Computed values

At the r2SCAN+SOC level, neutral Cu on the Al site (14-fold site) in IrCuAl2 (space group No. 67) (32-atom supercell, referenced to the pure elements) shows a defect formation energy of 1.48 eV.
At the Boltzmann equation in r2SCAN level, ZnPtO3 (space group No. 161) (temperature: 300) shows a mean lattice thermal conductivity in r2SCAN at 300 K of 18.3 W/(m K), a lattice thermal conductivity in its worst direction at 300 K by the Boltzmann equation in r2SCAN of 18.15 W/(m K), a ratio of the best direction's lattice thermal conductivity to the worst's at 300 K by the Boltzmann equation in r2SCAN of 1.03, a mean width of the phonons, as a share of their frequency, at 300 K by the Boltzmann equation in r2SCAN of 1.23 % and a share of the lattice thermal conductivity that is tunnelling between modes at 300 K by the Boltzmann equation in r2SCAN of 1.43 %.
At the DFT (PBEsol) level, Co2Hf3Si4 (space group C2/m) shows a density of states within about 0.2 eV of the Fermi level of 0.575 states/eV per atom.
At the r2SCAN meta-GGA level, ErCr6Ge6 (space group No. 38) shows a net moment without 4f moments of 0.00 μB per formula unit.
At the HSE06 hybrid DFT level, C11H12N4S2 (space group No. 2) shows a computed band gap of 2.81 eV.
According to r2SCAN meta-GGA, Cu2ScInO4 (space group No. 164) (T/K = 300) has a frequency below which heat is carried (50%) of 59 cm-1 and a frequency below which heat is carried (90%) of 173 cm-1.
At the r2SCAN meta-GGA level, a pair made of a N atom occupying an O lattice site and a Ge atom occupying a Zr lattice site in monoclinic ZrO2 (space group No. 14) (remark: the host may rearrange around N_O(+3)) shows a binding energy (positive if they attract) (Ge_Zr(0) + N_O(+3) → Ge_Zr–N_O(+3)) of 2.05 eV.
According to r2SCAN meta-GGA, ScZr3Ti2 (space group No. 189) has a states at the Fermi level per eV per atom of its element (Sc 3d) of 0.33, a states at the Fermi level per eV per atom of its element (Zr 4d) of 0.68 and a states at the Fermi level per eV per atom of its element (Ti 3d) of 0.72.
According to r2SCAN meta-GGA, RbLi6(BO3)2F (space group No. 62) has an isochoric specific heat at 298 K of 1.01 J/(g K).
According to Boltzmann equation in r2SCAN+rVV10, AgZn2GaTe4 (space group No. 8) has a share of the lattice thermal conductivity that is tunnelling between modes at 300 K by the Boltzmann equation in r2SCAN of 3.00 %, a ratio of the best direction's lattice thermal conductivity to the worst's at 300 K by the Boltzmann equation in r2SCAN of 1.55, a lattice thermal conductivity in its worst direction at 300 K by the Boltzmann equation in r2SCAN of 1.94 W/(m K), a mean width of the phonons, as a share of their frequency, at 300 K by the Boltzmann equation in r2SCAN of 2.40 %, a mean lattice thermal conductivity at 300 K by the Boltzmann equation in r2SCAN of 2.35 W/(m K) and a mean lattice thermal conductivity in r2SCAN with dispersion forces at 300 K in grains of 20 nm of 1.099 W/(m K).
At the r2SCAN meta-GGA level, Ca3Pd2Pt (space group Cmmm) shows a bulk modulus of 67 GPa.
According to r2SCAN meta-GGA, RaMnAm2S5 (space group I4/mcm) has a magnetisation of 0.92 T and a spin polarisation at Fermi level of 100 %.